compound	symmetry	theory	remark	result	expt.
Fe	R-3m	DFT-r2SCAN	-	volume magnetization μ0M 2.68 T; spin polarization at the Fermi level -71 %	Fe (bcc, Im-3m): saturation magnetisation = 2.2 T
LaIrPt	Imma	DFT-r2SCAN	-	shear modulus 41.3 GPa; tensile modulus 112 GPa; Poisson's ratio ν 0.36; ρ 12.9 g/cm3; bulk modulus under hydrostatic loading 118 GPa; universal anisotropic index 1.0	-
Tl3NpPu2Te6	C2/m	r2SCAN+rVV10 shifted to the HSE06 gap	-	theoretical absorption onset relative to the band gap 0.18 eV; direct-transition absorption onset at α = 10 × 10⁴ cm⁻¹ 2.63 eV; direct optical absorption coefficient α at λ = 589 nm 3.9 per μm; ideal solar cell efficiency for a 0.5 μm thick absorber with direct absorption only 26.9 %	-
Hf3ZrAs2P2	P3m1	DFT-r2SCAN	-	average volume per atom 18.9 Å³ per atom	-
Ge5SSe3Te	I4mm	LAK	-	theoretical energy band gap 0.35 eV	-
Sr2Hf7O16	R-3	DFT-r2SCAN	-	heat of formation -3.74 eV atom⁻¹	-
MoTe4Br	P-1	r2SCAN+rVV10	-	energy above hull (E_hull) 0.0 meV/atom; E_coh per atom 3.20 eV atom⁻¹; ρ 6.22 g/cm3; E_form (SOC) -0.278 eV atom⁻¹	-
NaIrCdH6	F-43m	DFT-r2SCAN	-	Vzz(Na) 0.00 ×10²¹ V/m²; Vzz(Ir) 0.00 ×10²¹ V/m²; Vzz(Cd) 0.00 ×10²¹ V/m²; Vzz(H) 1.21 ×10²¹ V/m²; hydrogen electric field gradient (EFG) asymmetry parameter 0.01; magnitude of e²qQ/h at the H site 0.084 MHz	-
Ba5(BO3)3(CN)	C2221	DFT-r2SCAN	signs depend on the cell's orientation	piezoelectric strain constant d14 3.6 pC/N; piezoelectric strain constant d25 13.6 pC/N; piezoelectric strain constant d36 -5.5 pC/N	-
RaSr3Pd2O4F4	P4mm	DFT-r2SCAN	-	plasma frequency 1.81 eV; Fermi velocity vF (rms) 2.75 ×10⁵ m/s; bulk resistivity × electron mean free path 63.3 ×10⁻¹⁶ Ω m²; minimum plasma frequency 0.01 eV; largest principal plasma frequency 2.22 eV; ρ × λ (best axis) 42.2 ×10⁻¹⁶ Ω m²	-
C32H28Cl2CuN4O2	P-1	r2SCAN+rVV10	-	300 K effective density of valence-band states NV 6.4e+20 cm^-3; energy offset ΔE to the next same-spin valence band 0.35 eV; ΔE to VB top of opposite spin 0.37 eV	-
Ba2Se3S	P1	HSE06+SOC	-	900 K intrinsic carrier concentration 8.3e+15 cm^-3	-